Simulation summary

According to r²SCAN with HSE06 band edges, a Ta$_{3}$Ni electrode on a-Al$_{2}$O$_{3}$ (remark: a learned potential made the glass; doubtful) has a hole barrier of 4.342 eV.
At the r2SCAN meta-GGA level, the CuB₂S₄O₁₆ (1̄11) surface (P1̄) (outermost layer a half-occupied layer of O, subsurface 2 O, B, O, a half-occupied layer of O and O) shows a moment within spheres of topmost atoms (Cu) of 0.73 μB.
At the r²SCAN+rVV10 level, zirconium nitride bromide (Pmmn) shows a field gradient Vzz (Zr) of 9.09 ×10²¹ V/m², a field gradient's asymmetry (Zr) of 0.38, a quadrupole coupling size (Zr) of 38.7 MHz, a highest NQR line (Zr) of 11.3 MHz, a field gradient Vzz (N) of 0.56 ×10²¹ V/m² and a field gradient's asymmetry (N) of 0.45.
At the r²SCAN+D3(BJ) level, BaZnBiF (P4/nmm) shows a volume of 24.6 Å³ per atom.
At the r2SCAN meta-GGA level, Ni$_{5}$Au$_{3}$ (Cmmm) shows a formation energy of 0.14 eV per atom.
According to r2SCAN meta-GGA, Cu$_{5}$InSi$_{2}$Se$_{8}$($\bar{1}$11) (P1) (remark: may be polar) has a surface energy of 0.40 J/m².
At the r²SCAN with HSE06 band edges level, the point defect Co$_{Mg}$ in Ba$_{2}$MgC$_{6}$O$_{6}$N$_{6}$ (R$\bar{3}$) (at the chemical potentials of the host's decomposition phases) shows a formation energy with Fermi level at valence band top (charge +2) of -0.49 eV, a formation energy with Fermi level at valence band top (charge 0) of 0.94 eV and a formation energy with Fermi level at valence band top (charge -1) of 5.49 eV.
According to r²SCAN+SOC, ordered Cs$_{0.5}$K$_{0.5}$Br (R$\bar{3}$m) has a hole mass (harmonic mean over directions) of 1.536 m_e.
At the r2SCAN meta-GGA level, Ba$_{2}$ZnPtO$_{6}$ (Fm$\bar{3}$m) shows a volume of 13.3 Å³ per atom.
According to r2SCAN meta-GGA, Fe$_{7}$Co (Im$\bar{3}$m) (remark: without LO-TO splitting) has a highest zone-center phonon frequency of 314 cm⁻¹.
At the PET-OMat-S (machine-learned potential) level, Sr$_{2}$Ru$_{2}$CP$_{2}$ (C2/m) (remark: without LO-TO splitting) shows a highest zone-center phonon frequency of 816 cm⁻¹.
According to r²SCAN shifted to the HSE06 gap, FrAsTeO6 (P312) has a refractive index at 589 nm (across c) of 1.79 and a refractive index at 589 nm (along c) of 1.73.
According to HSE06 hybrid DFT, Pd$_{3}$VSe$_{4}$ (P$\bar{4}$3m) has a calculated band gap of 0.00 eV.
At the PET-OMATPES (a learned potential that was trained on r²SCAN), at its own relaxed structure and not DFT's level, Ru$_{2}$VSi (Fm$\bar{3}$m) shows a formation energy of -0.63 eV per atom.
According to r²SCAN+U shifted to the HSE06 gap, LiCrVO$_{4}$ (Imma) has a calculated onset above band gap of 0.32 eV, an onset of direct absorption at 10 per μm of 3.57 eV, a direct absorption at 589 nm of 0.00 per μm and an efficiency of an ideal solar cell 0.5 μm thick by direct absorption of 5.5 %.
According to r²SCAN+rVV10, Cs$_{8}$Sb$_{2}$Te (Immm) has a gap slope with pressure of 75.7 meV/GPa, a calculated gap slope with log volume of -0.92 eV, a calculated least direct gap slope with log volume of -1.52 eV and a hydrostatic bulk modulus of 12.1 GPa.
According to MS2, TiMnPt$_{2}$ (P4/mmm) (at the lattice parameters of ZrMnPt$_{2}$) (remark: doubtful) has a density of states within about 0.2 eV of the Fermi level of 0.678 states/eV per atom, a mean Fermi velocity of 3.088 10⁵ m/s, a spin polarisation near the Fermi level of -85.28 % and a largest spin moment on one atom of 3.448 μB.
According to r²SCAN with spin–orbit coupling, hole transport in ScInSe$_{2}$ (R3m) (remark: The undoped crystal's own electrons and holes change the coefficient by 10 μV/K or more up to 10¹⁹ per cm³ at 300 K, up to 10¹⁹ at 600 K and up to 10²⁰ at 900 K, and the second set's often at heavier doping and lower temperature too. Those values, of which some even have their sign reversed, hang on the gap, and on giving electrons and holes the same relaxation time. r2SCAN usually makes a gap too narrow. HSE06 gives these bands a gap of 0.36 eV) has a highest power factor over relaxation time (with a coefficient of at least 100 microvolt per K, 600 K) of 5.3 ×10¹⁰ W/(m K² s).
At the HSE06 hybrid DFT level, the (Be$_{Si}$–B$_{C}$) defect complex in 4H-silicon carbide (remark: B_C–Be_Si can rearrange into a lower defect) shows a transition level above valence band (-1/-2) of 2.07 eV, a transition level below conduction band (-1/-2) of 1.07 eV, a transition level above valence band (-2/-3) of 3.01 eV and a transition level below conduction band (-2/-3) of 0.13 eV.
At the r²SCAN with HSE06 band edges level, the point defect V$_{Mg}$ in MgGa$_{2}$SiAs$_{4}$ (I$\bar{4}$2m) shows a transition level above valence band (-1/-2) of 0.75 eV and a transition level below conduction band (-1/-2) of 0.80 eV.
According to r2SCAN meta-GGA, Mg2Pd3Sn (Cmmm) (remark: metallic, and in good metals electrons carry most of the heat) has a bulk over shear modulus of 3.13, a longitudinal sound speed of 4.48 km/s, a transverse sound speed of 2.12 km/s, a mean sound speed of 2.39 km/s, a Debye temperature of 279 K and a minimum lattice thermal conductivity of 0.75 W/(m K).
According to r2SCAN meta-GGA, PbCu$_{16}$Zn$_{8}$Si$_{7}$Te$_{32}$(101) (P$\bar{4}$2m) has a surface energy of 0.37 J/m².
At the r2SCAN meta-GGA level, YPt3Si (I4mm) shows a bulk modulus of 180 GPa.
According to r2SCAN meta-GGA, CuCdAlS3 (Cm) (at 600 K) has a frequency below which heat is carried (50%) of 32 cm-1 and a frequency below which heat is carried (90%) of 131 cm-1.
According to r2SCAN meta-GGA, Ti$_{7}$WN$_{8}$ (Fm$\bar{3}$m) has a field gradient Vzz (W) of 0.00 ×10²¹ V/m².
At the HSE06 hybrid DFT level, potassium hexabromohafnate (C2/m) (remark: doubtful: it includes the strain energy of another functional's geometry) shows a formation energy of -1.82 eV per atom.
At the r2SCAN meta-GGA level, Ca3Al3NbSi2O14 (P321) shows a mean linear thermal expansion (1000 K) of 10.0 ppm/K and a mean linear thermal expansion (1300 K) of 10.1 ppm/K.
At the r²SCAN with spin–orbit coupling level, holes in Ba2TiSe3S (Immm) (remark: The undoped crystal's own electrons and holes change the coefficient by 10 μV/K or more up to 10²⁰ per cm³ at 300 K, up to 10²⁰ at 600 K and up to 10²¹ at 900 K, and the second set's often at heavier doping and lower temperature too. Those values, of which some even have their sign reversed, hang on the gap, and on giving electrons and holes the same relaxation time. r2SCAN usually makes a gap too narrow. HSE06 gives these bands a gap of 0.36 eV) shows a Seebeck coefficient at 600 K (doping 1e+18 per cm³) of -26 μV/K, a Seebeck coefficient at 600 K (doping 1e+19 per cm³) of -17 μV/K, a Seebeck coefficient at 600 K (doping 1e+20 per cm³) of 81 μV/K and a Seebeck coefficient at 600 K (doping 1e+21 per cm³) of 108 μV/K.
According to r²SCAN+rVV10, amorphous Si71Mg29 oxide (remark: a learned potential made the glass) has an electronic dielectric constant of 2.37 and a static dielectric constant of 5.51.
According to r2SCAN meta-GGA, V$_{2}$CrCoIr$_{2}$Al$_{2}$ (P$\bar{4}$m2) has a sizes of spin moments (with spin-orbit coupling, V) of 0.78 μB, a sizes of spin moments (with spin-orbit coupling, Cr) of 1.84 μB, a sizes of spin moments (with spin-orbit coupling, Co) of 1.51 μB and a net spin moment (with spin-orbit coupling) of 1.01 μB per formula unit.
According to DD-RSH-CAM, Se on Zn's site in Cd2ZnSe3 (Imm2) has a transition level above valence band (-1/-2) of 2.02 eV and a transition level below conduction band (-1/-2) of 0.21 eV.
At the rMS-RPBEl level, CrFePt₆ (P4/mmm) shows a formation energy of -0.30 eV per atom.